[HSE06 + SOC] CuAl₃As₂Se₂ [P4̄m2, #115], hole carriers: thermoelectric power at room temperature and a carrier density of 1e+18 cm⁻³ = 510 μV/K, thermoelectric power at room temperature and a carrier density of 1e+19 cm⁻³ = 321 μV/K, thermoelectric power at room temperature and a carrier density of 1e+20 cm⁻³ = 165 μV/K, thermoelectric power at room temperature and a carrier density of 1e+21 cm⁻³ = 60 μV/K
[HSE06 + SOC] HgCdSeS [R3m, #160], hole carriers: thermoelectric power at room temperature and a carrier density of 1e+18 cm⁻³ = 402 μV/K, thermoelectric power at room temperature and a carrier density of 1e+19 cm⁻³ = 222 μV/K, thermoelectric power at room temperature and a carrier density of 1e+20 cm⁻³ = 103 μV/K, thermoelectric power at room temperature and a carrier density of 1e+21 cm⁻³ = 39 μV/K
[HSE06 + SOC] ThGeTe [I4/mmm, #139], n-type carriers: thermoelectric power at room temperature and a carrier density of 1e+21 cm⁻³ = -38 μV/K
[HSE06 + SOC] ZnBeSe₂ [Pmn2₁, #31], n-type carriers: thermoelectric power at room temperature and a carrier density of 1e+18 cm⁻³ = -292 μV/K, thermoelectric power at room temperature and a carrier density of 1e+19 cm⁻³ = -128 μV/K, thermoelectric power at room temperature and a carrier density of 1e+20 cm⁻³ = -118 μV/K, thermoelectric power at room temperature and a carrier density of 1e+21 cm⁻³ = -62 μV/K